Simulation summary

r2SCAN predicts that Ga in contact with Si(110) has an interface energy E_int of 0.810 J m-2.

EAM (force field) gives trigonal Mo4W5 (P-3m1) (+3% [1-100]/[0001] shear strain) a lowest zone-center optical phonon frequency (negative if imaginary) of 113.2 cm-1.